Calculated properties

crystal, system, method, remark, formation energy E^f[X^q] at q = +2 [eV], formation energy E^f[X^q] at q = +1 [eV], formation energy E^f[X^q] at q = 0 [eV], formation energy E^f[X^q] at q = -1 [eV], formation energy E^f[X^q] at q = -2 [eV]
amorphous Ta₂O₅, "Vac_O defect, mean over sites, Fermi level at the valence band's top, against O2 molecules", HSE06, this method failed its lab check; a learned potential made the glass, -3.55, 0.81, 5.03, 9.68, 14.35